DFT results

MACE-MPA-0 (machine-learned potential) predicts that MgGa2HfO6 (R3, No. 146) has a bulk modulus of 159 GPa.

r2SCAN+rVV10 gives BaLaCuSe3 (Pnma, No. 62) a quadrupole coupling size (La) of 17.8 MHz, a highest NQR line (La) of 3.79 MHz, a field gradient Vzz (Cu) of -1.30 ×10²¹ V/m², a field gradient's asymmetry (Cu) of 0.01, a quadrupole coupling size (Cu) of 6.94 MHz and a highest NQR line (Cu) of 3.47 MHz.

DFT-r2SCAN gives Ti2Ag3 (C2/m, No. 12) (remark: doubtful: two programs disagree under PBEsol) a lattice constant b of 4.061 Å and a lattice constant c of 6.434 Å.

DFT-r2SCAN gives La5Co6 (Cmmm) a states at the Fermi level per eV per atom of its element (La 5d) of 0.35, a states at the Fermi level per eV per atom of its element (La 4f) of 0.033 and a states at the Fermi level per eV per atom of its element (Co 3d) of 0.28.

r2SCAN with HSE06 band edges gives interstitial Cl in matlockite-type SrClF (P4/nmm) (in the growth that favours it most) (remark: further charges may be stable) a formation energy with Fermi level at valence band top (charge +1) of 1.38 eV, a formation energy with Fermi level at valence band top (charge 0) of 4.03 eV and a formation energy with Fermi level at valence band top (charge -1) of 6.50 eV.

r2SCAN with HSE06 band edges gives Si_Ga in Ga3AlN4 (Pm, No. 6) (Wyckoff site 1b, x = 0.0, y = 0.5, z = 0.5) a transition level above valence band (+1/0) of 3.68 eV and a transition level below conduction band (+1/0) of 0.04 eV.

DFT-r2SCAN predicts that Ti6MoFe5 (Cmmm, No. 65) has a magnetisation of 0.19 T and a spin polarisation at Fermi level of -36 %.

DFT-r2SCAN predicts that Y2Pd3AuGe4 (P-4m2) has a plasma frequency of 5.18 eV, a rms Fermi velocity of 7.17 ×10⁵ m/s, a resistivity times mean free path of 13.7 ×10⁻¹⁶ Ω m², a lowest plasma frequency of 4.73 eV, a highest plasma frequency of 5.38 eV and a resistivity times mean free path along best axis of 12.6 ×10⁻¹⁶ Ω m².

DFT-r2SCAN gives NaCe2Se4 (I-42d, No. 122) a nearest neighbours (Ce–Se) of 2.93 Å and a nearest neighbours (Na–Se) of 2.97 Å.

DFT-r2SCAN predicts that Y2NiRhB2N2 (P-4m2) has a bulk modulus of 199 GPa.

DFT-r2SCAN gives YO(OH) (P21/m, No. 11) a highest phonon frequency of 3813 cm-1, a highest longitudinal phonon frequency at gamma of 3813 cm-1, a mean phonon frequency of 644 cm-1, a Debye temperature of the mean phonon frequency of 1235 K, a widest phonon gap of 2973 cm-1 and a zero point energy of 119.8 meV/atom.

DFT-r2SCAN gives HfTa3C2As2 (P3m1, No. 156) (remark: metallic, and in good metals electrons carry most of the heat) an electronic thermal conductivity by Wiedemann Franz at 300 K of 35 W/(m K), a bulk over shear modulus of 1.57, a longitudinal sound speed of 5.63 km/s, a transverse sound speed of 3.30 km/s, a mean sound speed of 3.66 km/s, a Debye temperature of 447 K and a minimum lattice thermal conductivity of 1.1 W/(m K).

r2SCAN+U gives Fe3V(PO4)6 (R3, No. 146) a states at the Fermi level per eV per atom of its element (Fe 3d) of 0.092, a states at the Fermi level per eV per atom of its element (V 3d) of 0.041, a states at the Fermi level per eV per atom of its element (P 3p) of 0.005 and a states at the Fermi level per eV per atom of its element (O 2p) of 0.37.

r2SCAN with HSE06 band edges predicts that Nd on Ag's site in AgCu2PS4 (Pmn21) (remark: further charges may be stable) has a zero phonon line (electron capture at charge +2) of 1.25 eV, a relaxation energy (electron capture at charge +2) of 0.36 eV, a mean phonon energy (electron capture at charge +2) of 17 meV, a lower bound on the Huang Rhys factor (electron capture at charge +2) of 21.2, a classical barrier to nonradiative capture (electron capture at charge +2) of 0.55 eV and an emission peak if radiative (electron capture at charge +2) of 0.89 eV.

DFT-r2SCAN gives a (100)-oriented Heusler Rh2MnSn surface (terminated by 2 Rh over MnSn) a work function of 4.42 eV.

DFT-HSE06 predicts that the (Vac_P–H_i) defect complex in cubic GaP (remark: v_P–H_i can rearrange into a lower defect; v_P can rearrange into a lower defect) has a binding energy (positive if they attract) (Fermi level at the valence band's top) of 1.02 eV, a binding energy (positive if they attract) (Fermi level at mid-gap) of 1.93 eV and a binding energy (positive if they attract) (between neutral defects) of 2.63 eV.